* LiSi2N3 [Cmc21]: r²SCAN+rVV10 magnetic moment 0.00 μB per atom
* MoO$_{10}$P$_{2}$W [P4mm]: PBEsol magnetic moment 0.09 μB per atom
* As$_{2}$SrZn$_{2}$ [I4/mmm]: r2SCAN magnetic moment 0.00 μB per atom
* InO$_{6}$TaTi [P4$_{2}$nm]: r2SCAN magnetic moment 0.00 μB per atom
* IrSbSn [P2/m]: r2SCAN magnetic moment 0.00 μB per atom
* MgRuSb [P4/nmm]: r2SCAN magnetic moment 0.00 μB per atom
* CuAl2-type RhZr$_{2}$: r2SCAN magnetic moment 0.00 μB per atom
* CsCaBi [P4/nmm]: PBE magnetic moment 0.00 μB per atom
* Cs$_{2}$GeO$_{4}$Zn [I$\bar{4}$]: r²SCAN+U magnetic moment 0.00 μB per atom
* AuGeLa [P6$_{3}$mc]: PBE magnetic moment 0.00 μB per atom
* Pd3Bi [Pm-3m]: r2SCAN magnetic moment 0.00 μB per atom
* Pt6Si2B [P-62m]: r2SCAN magnetic moment 0.00 μB per atom
* AcInTe$_{4}$Tl$_{2}$ [I$\bar{4}$2m]: r²SCAN+rVV10 magnetic moment 0.00 μB per atom
* Be$_{2}$PdS$_{3}$ [P$\bar{4}$m2]: r2SCAN magnetic moment 0.00 μB per atom
* sulvanite-type copper tantalum sulfide: r²SCAN+rVV10 magnetic moment 0.00 μB per atom
* Cs$_{2}$W$_{2}$O$_{7}$ (cesium ditungstate) [Cmce]: r2SCAN magnetic moment 0.00 μB per atom
* CuS$_{3}$ScSn [Cmc2$_{1}$]: r2SCAN magnetic moment 0.00 μB per atom
* MnOs$_{3}$ [P6$_{3}$/mmc]: r2SCAN magnetic moment 0.00 μB per atom
* CaB$_{2}$O$_{4}$ (calcium metaborate) [Pbcn]: r2SCAN magnetic moment 0.00 μB per atom
* TiMnP [Pnma]: r2SCAN magnetic moment 0.67 μB per atom
* HfMoSi [Pnma]: r2SCAN magnetic moment 0.00 μB per atom
* CHf$_{2}$S$_{2}$ [P$\bar{3}$m1]: r²SCAN+rVV10 magnetic moment 0.00 μB per atom
* La$_{2}$Li$_{5}$N$_{4}$Ni$_{2}$ [I4/mmm]: r2SCAN (remark: the magnetic order is undecided) magnetic moment 0.08 μB per atom
* F$_{12}$Mn$_{2}$PtRe [R$\bar{3}$]: r²SCAN+U magnetic moment 0.00 μB per atom
* LaYO2(C2O4) [Fmm2]: HSE06 magnetic moment 0.00 μB per atom
* At$_{6}$K$_{2}$Pt [P4/mnc]: r²SCAN+rVV10 magnetic moment 0.00 μB per atom
* double perovskite Br$_{6}$Cs$_{2}$CuIn: r²SCAN+rVV10 magnetic moment 0.00 μB per atom
* Bi$_{2}$CaLi$_{2}$ [I4/mmm]: r²SCAN+rVV10 magnetic moment 0.00 μB per atom
* In$_{3}$Li$_{7}$O$_{8}$ [P$\bar{3}$m1]: r2SCAN magnetic moment 0.00 μB per atom
* CsORb [F$\bar{4}$3m]: r²SCAN+rVV10 magnetic moment 0.00 μB per atom
* Br$_{2}$Li$_{4}$Se [Amm2]: r²SCAN+D4 magnetic moment 0.00 μB per atom
* Li2PbSe2 [P-3m1]: r2SCAN magnetic moment 0.00 μB per atom